[DFT-r2SCAN] Cu2ZnSiTe2S2 [C2, #5], at 600 K: lattice thermal conductivity = 2.7 W/(m K), isotopically pure lattice thermal conductivity = 2.7 W/(m K), lattice thermal conductivity in 100 nm grains = 1.6 W/(m K), lattice thermal diffusivity = 1.5 mm²/s, isochoric heat capacity = 1.85 MJ/(m³ K), heat capacity weighted anharmonic linewidth percent of frequency = 6.3
[DFT-r2SCAN] Ta7In [Cmmm, #65] (remark: metallic, and in good metals electrons carry most of the heat): bulk over shear modulus = 2.69, longitudinal sound speed = 4.20 km/s, transverse sound speed = 2.09 km/s, mean sound speed = 2.35 km/s, Debye temperature = 265 K, minimum lattice thermal conductivity = 0.67 W/(m K)